Simulation summary

Within PBE0, PdF2 (I41/amd) is found to have a unit cell volume (Z = 4) of 185.8 Å³ and a volume per atom of 15.48 Å³.
CsAu₃Se₂ (P3̄m1, trigonal) was studied in vdW-DF-cx (remark: doubtful: it relaxed to a cell whose proportions differ from the given one's by over 8%), where its unit cell volume equals 168.3 Å³ and its number of atoms in the cell equals 6.
Within LDA, hexagonal BN is found to have a unit cell volume of 33.75 Å³ and a number of atoms in the cell of 4.
Within GGA-PBEsol, Sn₂LaTaO₆ (C2/m, monoclinic) is found to have a unit cell volume (Z = 2) of 306.6 Å³ and a volume per atom of 15.33 Å³.
Within HSE12s, Hg₂SnGeAs₄ (I4̄2m, tetragonal) is found to have a volume of the unit cell of 428.9 Å³ and a number of formula units Z of 2.
Within r²SCAN, Y₃Ga₃Ti₂O₁₂ (Ia3̄d, cubic) is found to have a unit cell volume of 1906 Å³, a number of formula units Z of 8 and a volume per atom of 11.91 Å³.
Within GGA-PBE, MoWO₅ (I4mm, tetragonal) is found to have a cell volume V of 251.1 Å³ and a number of formula units Z of 2.
Within r²SCAN, LiZnSbO₄ (I4̄, tetragonal) is found to have a cell volume of 193.2 Å³ and a number of formula units Z of 2.
Pb2ZnSnTe4 (P4mm) was studied in HSE, where its unit cell volume (8 atoms) equals 253.3 Å³.
Within r²SCAN, NiRu₃ (P6₃/mmc, hexagonal) is found to have a unit cell volume (Z = 2) of 102.3 Å³ and a volume per atom of 12.79 Å³.
TiPt2Cu (P4/mmm) was studied in r²SCAN+SOC, where its cell volume equals 57.80 Å³, its number of formula units Z equals 1 and its volume per atom equals 14.45 Å³.
K₂In₂I₅Br (P1, triclinic) was studied in GGA-PBEsol, where its unit cell volume equals 413.5 Å³ and its number of atoms in the cell equals 10.
Within r²SCAN, InSnO₂ (I4mm, tetragonal) is found to have a conventional cell volume (8 atoms) of 166.0 Å³.
Within GGA-PBEsol, AuCuSn₈ (C222, orthorhombic) is found to have a volume of the conventional unit cell (Z = 2) of 490.6 Å³.
Within BEEF-vdW, Sr₂SeH₂ (P3̄m1, trigonal) is found to have a unit-cell volume of 116.6 Å³, a number of formula units Z of 1 and a volume per atom of 23.31 Å³.
Within PBE0, Sr2SF2 (P-3m1) is found to have a cell volume (Z = 1) of 103.6 Å³.
PbGe₇ (R3, rhombohedral) was studied in GGA-PBEsol, where its cell volume (hexagonal axes, Z = 3) equals 538.2 Å³.
Within LDA, Zr2Ti3N5 (C2/m) is found to have a volume of the unit cell (20 atoms) of 202.3 Å³ and a volume per atom of 10.11 Å³.
Within GGA-PBE, SnSiGe (Cm, monoclinic) is found to have a conventional cell volume (12 atoms) of 315.7 Å³.
Within PET-MAD-S 1.6 (machine-learned potential), TlHF₂ (I4/mcm, tetragonal) is found to have a unit-cell volume (Z = 4) of 243.5 Å³.
Li₃YPt₂In₂ (R3m, rhombohedral) was studied in r²SCAN, where its cell volume (hexagonal axes) equals 430.1 Å³, its number of formula units Z equals 3 and its volume per atom equals 17.92 Å³.
Within HSE, CaFe₂Si₂ (I4/mmm, tetragonal) (remark: doubtful) is found to have a volume of the unit cell (10 atoms) of 167.5 Å³.
Within PET-MAD-S 1.6 (machine-learned potential), Ga₂AsSb (P3m1, trigonal) is found to have a conventional cell volume of 103.5 Å³, a number of formula units Z of 1 and a volume per atom of 25.87 Å³.
Within PET-OMat-S (machine-learned potential), BaCo₂F₆ (P3̄1m, trigonal) is found to have a cell volume of 145.7 Å³ and a number of formula units Z of 1.
LaPt₂GaSi (P4/nmm, tetragonal) was studied in r²SCAN, where its volume of the unit cell equals 188.5 Å³ and its number of atoms in the cell equals 10.
Within r²SCAN+rVV10, AuSbO₂ (C2/c, monoclinic) is found to have a conventional cell volume of 287.7 Å³ and a number of atoms in the cell of 16.
Within LDA, B2 RuTi (Pm3̄m, cubic) is found to have a unit cell volume (Z = 1) of 27.61 Å³.
Bi2RuAlO6 (P4/mmm) was studied in CHGNet 0.3.0 (machine-learned potential), where its unit cell volume equals 119.0 Å³ and its number of atoms in the cell equals 10.
Within MACE-MPA-0+D3(BJ) (machine-learned potential), K₂CaSnO₄ (P2/m, monoclinic) is found to have a cell volume V of 120.1 Å³, a number of formula units Z of 1 and a volume per atom of 15.02 Å³.
Within LDA, SrMgAl₃ (I4̄m2, tetragonal) is found to have a cell volume V (10 atoms) of 224.0 Å³ and a volume per atom of 22.40 Å³.
Ag₂Sn₃PbAs₆ (P1, triclinic) was studied in HISS, where its volume of the unit cell equals 332.9 Å³ and its number of formula units Z equals 1.
Within GGA-PBEsol, Pt3Ag (Pmm2) is found to have a volume of the conventional unit cell of 61.51 Å³ and a number of atoms in the cell of 4.